AM05 run on KTlTiF6 [P3m1] finished: cell volume (Z = 1) = 144.4 Å³
rev-vdW-DF2 run on NbReS2Te2 [Pmn21] finished: unit-cell volume (Z = 2) = 265.9 Å³
DFT-r2SCAN run on Au2RhBa [R-3m] finished: cell volume V (hexagonal axes) = 301.9 Å³, number of atoms in the cell = 12, volume per atom = 25.16 Å³
DFT-PBEsol run on Sr3BaCl4Br4 [I4mm] finished: unit cell volume = 742.7 Å³, number of formula units Z = 2